1. monoclinic C4H12CuN10O8 (space group P21/c, #14): r²SCAN+rVV10 Cu 3d orbital occupancy per atom 9.3, occupied Cu 3d band center relative to the valence band maximum -2.36 eV, C 2p orbital occupancy per atom 2.1, occupied C 2p band center relative to the valence band maximum -5.98 eV, O 2p orbital occupancy per atom 4.4, occupied O 2p band center relative to the valence band maximum -4.21 eV
2. orthorhombic La2AgSe (space group Cmcm, #63): r²SCAN+rVV10 La 5d orbital occupancy per atom 2.2, band center ε_5d − E_F of occupied La states -2.26 eV, La 4f orbital occupancy per atom 0.1, band center ε_4f − E_F of occupied La states -2.18 eV, Ag 4d orbital occupancy per atom 9.7, band center ε_4d − E_F of occupied Ag states -5.24 eV
3. monoclinic Ba3Ga2Sb4 (space group C2/c, #15): r²SCAN+rVV10 Ba 5p orbital occupancy per atom 6.0, occupied Ba 5p band center relative to the valence band maximum -13.95 eV, Ga 4s orbital occupancy per atom 1.2, occupied Ga 4s band center relative to the valence band maximum -6.86 eV, Ga 4p orbital occupancy per atom 2.1, Sb 5s orbital occupancy per atom 1.6
4. orthorhombic Sr3MgRh3 (space group Cmcm, #63): r²SCAN Rh 4d orbital occupancy per atom 8.9, band center ε_4d − E_F of occupied Rh states -1.68 eV
5. monoclinic ZrNiAl3 (space group P21/m, #11): r²SCAN Zr 4d orbital occupancy per atom 3.2, band center ε_4d − E_F of occupied Zr states -1.91 eV, Ni 3d orbital occupancy per atom 8.9, band center ε_3d − E_F of occupied Ni states -2.56 eV, Al 3p orbital occupancy per atom 2.3, band center ε_3p − E_F of occupied Al states -3.63 eV
6. monoclinic RbAcCoO4 (space group P21/m, #11): r²SCAN+U Ac 5f orbital occupancy per atom 0.4, occupied Ac 5f band center relative to the valence band maximum -1.91 eV, O 2p orbital occupancy per atom 4.9, occupied O 2p band center relative to the valence band maximum -1.85 eV
7. C9H10N2O5 (space group P-1): r²SCAN+rVV10 C 2p orbital occupancy per atom 2.5, occupied C 2p band center relative to the valence band maximum -4.71 eV, H 1s orbital occupancy per atom 0.6, occupied H 1s band center relative to the valence band maximum -5.84 eV, O 2p orbital occupancy per atom 4.7, occupied O 2p band center relative to the valence band maximum -3.39 eV
8. Mn2FeAs2 (space group Ibam): r²SCAN Mn 3d orbital occupancy per atom 5.4, band center ε_3d − E_F of occupied Mn states -3.66 eV, Fe 3d orbital occupancy per atom 6.8, band center ε_3d − E_F of occupied Fe states -3.00 eV, As 4s orbital occupancy per atom 1.7, band center ε_4s − E_F of occupied As states -11.66 eV
9. monoclinic Ba4PbTeBr2 (space group P2/m, #10): r²SCAN+rVV10 Te 5s orbital occupancy per atom 1.9, band center ε_5s − E_F of occupied Te states -11.42 eV, Te 5p orbital occupancy per atom 5.4, band center ε_5p − E_F of occupied Te states -3.15 eV, Br 4p orbital occupancy per atom 5.8, band center ε_4p − E_F of occupied Br states -5.54 eV
10. orthorhombic RbNaSnF6 (space group Pbcn, #60): r²SCAN Rb 4p orbital occupancy per atom 6.0, occupied Rb 4p band center relative to the valence band maximum -6.27 eV, Sn 5s orbital occupancy per atom 0.5, occupied Sn 5s band center relative to the valence band maximum -4.82 eV, Sn 5p orbital occupancy per atom 0.7, occupied Sn 5p band center relative to the valence band maximum -2.58 eV
11. tetragonal GaCrMoO6 (space group P42nm, #102): r²SCAN+U Ga 4s orbital occupancy per atom 0.5, occupied Ga 4s band center relative to the valence band maximum -6.72 eV, Ga 4p orbital occupancy per atom 0.7, occupied Ga 4p band center relative to the valence band maximum -4.90 eV, Cr 3d orbital occupancy per atom 4.0, occupied Cr 3d band center relative to the valence band maximum -2.16 eV
12. triclinic C12H10Br2N2Zn (space group P-1, #2): r²SCAN+rVV10 N 2p orbital occupancy per atom 3.7, occupied N 2p band center relative to the valence band maximum -4.53 eV, H 1s orbital occupancy per atom 0.7, occupied H 1s band center relative to the valence band maximum -5.66 eV, Zn 3d orbital occupancy per atom 10, occupied Zn 3d band center relative to the valence band maximum -4.89 eV
13. hexagonal ScIrSn (space group P-62m, #189): r²SCAN Sc 3d orbital occupancy per atom 1.8, band center ε_3d − E_F of occupied Sc states -2.21 eV, Ir 5d orbital occupancy per atom 8.2, band center ε_5d − E_F of occupied Ir states -2.62 eV, Sn 5s orbital occupancy per atom 1.4, band center ε_5s − E_F of occupied Sn states -8.10 eV
14. YPt2Ga3 (space group P6/mmm): r²SCAN Ga 4p orbital occupancy per atom 2.3, band center ε_4p − E_F of occupied Ga states -4.19 eV
15. hexagonal ThCuSi (space group P-6m2, #187): r²SCAN Th 6d orbital occupancy per atom 2.9, band center ε_6d − E_F of occupied Th states -2.35 eV, Th 5f orbital occupancy per atom 0.5, band center ε_5f − E_F of occupied Th states -1.84 eV, Cu 3d orbital occupancy per atom 9.6, band center ε_3d − E_F of occupied Cu states -3.65 eV
16. orthorhombic NbFeNiRh (space group Pmmm, #47): r²SCAN Nb 4d orbital occupancy per atom 4.3, band center ε_4d − E_F of occupied Nb states -3.36 eV, Fe 3d orbital occupancy per atom 6.7, band center ε_3d − E_F of occupied Fe states -2.83 eV, Ni 3d orbital occupancy per atom 8.8, band center ε_3d − E_F of occupied Ni states -2.28 eV
17. Hf6MoSb2 (space group P-62m): r²SCAN Sb 5p orbital occupancy per atom 3.6, band center ε_5p − E_F of occupied Sb states -3.93 eV
18. orthorhombic La2Pd3Ge (space group Fmmm, #69): r²SCAN La 5d orbital occupancy per atom 1.9, band center ε_5d − E_F of occupied La states -2.32 eV, La 4f orbital occupancy per atom 0.2, band center ε_4f − E_F of occupied La states -1.87 eV, Pd 4d orbital occupancy per atom 9.3, band center ε_4d − E_F of occupied Pd states -3.02 eV
19. triclinic Fe3TiSb2(PO4)6 (space group P1, #1): r²SCAN+U Fe 3d orbital occupancy per atom 5.8, occupied Fe 3d band center relative to the valence band maximum -6.33 eV, Ti 3d orbital occupancy per atom 1.9, occupied Ti 3d band center relative to the valence band maximum -6.18 eV, Sb 5s orbital occupancy per atom 1.8, occupied Sb 5s band center relative to the valence band maximum -8.18 eV
20. monoclinic Sc5S7 (space group C2/m, #12): r²SCAN Sc 3d orbital occupancy per atom 1.7, S 3p orbital occupancy per atom 4.8, band center ε_3p − E_F of occupied S states -4.33 eV
21. SrPdPtGa2 (space group P4/nmm): r²SCAN Pd 4d orbital occupancy per atom 9.4, band center ε_4d − E_F of occupied Pd states -3.35 eV, Pt 5d orbital occupancy per atom 9.1, band center ε_5d − E_F of occupied Pt states -3.53 eV, Ga 4s orbital occupancy per atom 1.3, band center ε_4s − E_F of occupied Ga states -6.57 eV
22. rhombohedral Sr2Pd3Ag (space group R-3m, #166): r²SCAN Pd 4d orbital occupancy per atom 9.6, band center ε_4d − E_F of occupied Pd states -2.59 eV, Ag 4d orbital occupancy per atom 9.8, band center ε_4d − E_F of occupied Ag states -5.07 eV
23. CaMg5Rh2 (space group Immm): r²SCAN Rh 4d orbital occupancy per atom 9.1, band center ε_4d − E_F of occupied Rh states -2.04 eV
24. triclinic KAsO3 (space group P-1, #2): r²SCAN O 2p orbital occupancy per atom 5.0, occupied O 2p band center relative to the valence band maximum -1.81 eV